{"formula": "Ca2RuIn", "sg": "R-3m, rhombohedral", "xc": "r²SCAN", "density [g/cm³]": 4.60, "energy above competing phases [meV/atom]": 80, "cohesive energy [eV/atom]": 3.49, "states at Fermi level [per eV per atom]": 0.96}